formula	space group	system	theory	result
Y2PdGa	Amm2	-	DFT-r2SCAN	plasma frequency 2.94 eV; rms Fermi velocity 3.42 ×10⁵ m/s; resistivity times mean free path 21.5 ×10⁻¹⁶ Ω m²; lowest plasma frequency 2.07 eV; highest plasma frequency 4.05 eV; resistivity times mean free path along best axis 13.0 ×10⁻¹⁶ Ω m²
C11H11N9O3	P-1	-	r2SCAN+rVV10	nearest neighbours (H–N) 1.01 Å; nearest neighbours (C–H) 1.08 Å; nearest neighbours (C–O) 1.21 Å; nearest neighbours (N–N) 1.27 Å; nearest neighbours (C–N) 1.32 Å
Ag2Cu3	I4/mmm	-	EAM (force field)	volume 14.4 Å³/atom
Ba2Pd3Sn5	Ibam	-	DFT-r2SCAN	field gradient Vzz (Ba) 2.91 ×10²¹ V/m²; field gradient's asymmetry (Ba) 0.41; quadrupole coupling size (Ba) 16.6 MHz; highest NQR line (Ba) 8.54 MHz
ZnGaPS	R3m	-	DFT-r2SCAN	elastic constant (C11) 155 GPa; elastic constant (C12) 50.8 GPa; elastic constant (C13) 41.0 GPa; elastic constant (C33) 164 GPa; elastic constant (C44) 40.0 GPa; elastic constant (C14) -14.2 GPa
YTeBr	P4/nmm	same cell size and shape as YTeCl	HSEsol	calculated band gap 1.09 eV
La2ZnCrO6	P-1	-	r2SCAN+U and HSE06	static permittivity 36.1
Hf3Zr4	P6_3/m	-	DFT-r2SCAN	mean Bader basin volume (Hf) 24.5 Å³; mean Bader basin volume (Zr) 21.9 Å³
RuGa3	P4_2/mnm	600 K	DFT-r2SCAN	cubic forces at classical thermal displacements percent of harmonic 20; four phonon percent of heat carrying phonons scattering 12; tunnelling percent of conductivity 11
NpFe2Ge2	C2/m	-	DFT-r2SCAN	electrons per atom (filled shells, Np 6d) 2.6; band centre from the Fermi level (filled shells, Np 6d) -3.12 eV; electrons per atom (filled shells, Np 5f) 4.1; band centre from the Fermi level (filled shells, Np 5f) -0.97 eV; electrons per atom (filled shells, Fe 3d) 6.7; band centre from the Fermi level (filled shells, Fe 3d) -2.82 eV
YPt3B	P4mm	-	DFT-r2SCAN	interband ε2 (0.5 eV) 11; interband ε2 (0.75 eV) 29; interband ε2 (1 eV) 30; interband ε2 (1.25 eV) 29; interband ε2 (1.5 eV) 34; interband ε2 (2 eV) 35
rubidium lanthanum tungstate	C2/m	substitutional vanadium on the W site, 4i, frac. coords. 0.3 0 0.07, growth conditions minimizing the defect's E_form	r2SCAN with HSE06 band edges	formation energy with Fermi level at valence band top (charge +2) -0.85 eV; formation energy with Fermi level at valence band top (charge 0) 2.10 eV; formation energy with Fermi level at valence band top (charge -1) 3.24 eV; formation energy with Fermi level at valence band top (charge -2) 7.74 eV